First-principles data

Formula	Space group	Case	Functional	ω at 50% κ_ph accumulation (100 nm grains) [cm⁻¹]	ω at 90% κ_ph accumulation (100 nm grains) [cm⁻¹]
tetragonal Cu2 Rb2 S4 Ti1	P42/mcm	at 300 kelvin	r²SCAN	51	121
orthorhombic Ba3 Co1 O9 Ru2	Cmcm	at 300 kelvin	r2SCAN+U	66	251
monoclinic Cu2 Se2 Si1 Te2 Zn1	C2	at 300 kelvin	r²SCAN	45	97
trigonal Cr1 Eu1 O6 Te1	P-31c	at 300 kelvin	r²SCAN	83	305
tetragonal Al4 Mn1 Se8 Zn1	P-4	at 600 kelvin	r2SCAN+rVV10	47	105
cubic Al1 Ir1 Ti1 Zn1	F-43m	at 300 kelvin	r²SCAN	80	275
trigonal Ge2 O9 Sr3 Ti1	P-3m1	at 600 kelvin	r²SCAN	128	360
orthorhombic lithium thioindate	-	at 300 kelvin	r²SCAN	50	105
tetragonal neodymium oxyhydride (NdHO)	P4/nmm	at 600 kelvin	r²SCAN	72	154
monoclinic nickel tungstate (NiWO4)	C2/m	at 600 kelvin	r2SCAN+U	61	235
AgCuIn2S4	I-4	at 300 K	r²SCAN	35	96
orthorhombic La1 Mo1 O4	Cmcm	at 300 kelvin	r2SCAN+U	77	437